Simulation summary

Task: estimate the r²SCAN result for Ga3AlSb4 (Pm).
Answer: unit-cell volume 231.9 Å³ and number of atoms in the cell 8

Q: What does r²SCAN give for YIn2GaAl3N7 (#8)?
A: The unit-cell volume (Z = 2) is 360.4 Å³ and the volume per atom is 12.87 Å³.

Q: What does HSE06 give for CaZn2N2 (#164)?
A: The unit-cell volume (5 atoms) is 61.99 Å³ and the volume per atom is 12.40 Å³.

Task: estimate the HSE06 result for PdAuIn2 (#164).
Answer: unit-cell volume (Z = 1) 85.88 Å³

Task: estimate the r²SCAN result for Be3SiB2 (P31).
Answer: unit-cell volume 308.9 Å³ and number of atoms in the cell 36

Task: estimate the rev-vdW-DF2 result for Ta2O5 (Cmmm).
Answer: unit-cell volume 192.2 Å³ and number of formula units Z 2

Q: What does PET-OMat-S (machine-learned potential) give for SnSi3CGe3 (#38)?
A: The unit-cell volume (16 atoms) is 308.2 Å³.

Task: estimate the r2SCAN+D3(BJ)-ATM result for TiPt2S2Se4 (#156).
Answer: unit-cell volume (9 atoms) 189.7 Å³

Q: What does r²SCAN give for L12 Pt3Ge?
A: The unit-cell volume is 60.88 Å³ and the number of atoms in the cell is 4.

Task: estimate the r²SCAN result for SnGe2 (#51).
Answer: unit-cell volume 321.5 Å³ and number of formula units Z 4

Task: estimate the r²SCAN result for In8P3Sb5 (C222).
Answer: unit-cell volume 800.3 Å³ and number of atoms in the cell 32

Task: estimate the PBEsol result for lonsdaleite (C) (#194).
Answer: unit-cell volume (4 atoms) 22.55 Å³

Task: estimate the HSE06 result for HfVSi2O7 (C2).
Answer: unit-cell volume 256.4 Å³ and number of formula units Z 2

Q: What does r2SCAN+rVV10 give for Tl2Ge2Te3 (#5)?
A: The unit-cell volume (Z = 2) is 449.8 Å³ and the volume per atom is 32.13 Å³.

Q: What does PBE+D3(BJ) give for TaSn2S4Se2 (#156)?
A: The unit-cell volume is 198.9 Å³ and the number of atoms in the cell is 9.

Q: What does PBE+U give for EuAuHg2In3 (#59)?
A: The unit-cell volume is 364.1 Å³ and the number of atoms in the cell is 14.

Q: What does rVV10 give for Nb2Sn3S10 (#12)?
A: The unit-cell volume (Z = 2) is 694.2 Å³ and the volume per atom is 23.14 Å³.

Task: estimate the r2SCAN+rVV10 result for Rb3I2Br (P-3m1).
Answer: unit-cell volume 273.8 Å³, number of formula units Z 1 and volume per atom 45.64 Å³

Q: What does r²SCAN give for KNa2As (Fm-3m)?
A: The unit-cell volume is 394.2 Å³ and the number of atoms in the cell is 16.

Q: What does HISS give for PdPt5Ge3 (#38)?
A: The unit-cell volume (Z = 2) is 271.3 Å³.

Q: What does r²SCAN give for Cs2Mn3FeSb4 (Cmme)?
A: The unit-cell volume is 1248 Å³ and the number of atoms in the cell is 40.

Q: What does r²SCAN give for TlGaSiO4 (#159)?
A: The unit-cell volume is 215.6 Å³ and the number of formula units Z is 2.

Q: What does r²SCAN give for Mg3In2Ga (#65)?
A: The unit-cell volume (24 atoms) is 511.7 Å³.

Q: What does r2SCAN+rVV10 give for Y2Zr2O2N2I3F (#59)?
A: The unit-cell volume is 511.0 Å³ and the number of atoms in the cell is 24.

Q: What does PBE give for SrCaNbTiO6 (F-43m)?
A: The unit-cell volume is 503.1 Å³ and the number of atoms in the cell is 40.

Q: What does r2SCAN+U give for NaCu2H3S2O10 (C2/m)?
A: The unit-cell volume (36 atoms) is 356.0 Å³.

Task: estimate the r2SCAN+rVV10 result for C4H4I2 (#2).
Answer: unit-cell volume (Z = 2) 324.4 Å³

Q: What does r²SCAN give for La2IrGa2 (#12)?
A: The unit-cell volume (Z = 4) is 481.4 Å³.

Q: What does r²SCAN give for Bi2CoTcO6 (R3)?
A: The unit-cell volume (hexagonal axes, Z = 3) is 381.9 Å³.

Task: estimate the r2SCAN+rVV10 result for ordered AuIn0.5Ga0.5 (#11).
Answer: unit-cell volume 153.0 Å³, number of atoms in the cell 8 and volume per atom 19.12 Å³

Q: What does PBEsol give for In4GaAs3Bi2 (#44)?
A: The unit-cell volume (Z = 2) is 496.3 Å³.

Q: What does r²SCAN give for ZrTi2B6 (#191)?
A: The unit-cell volume is 82.44 Å³, the number of atoms in the cell is 9 and the volume per atom is 9.160 Å³.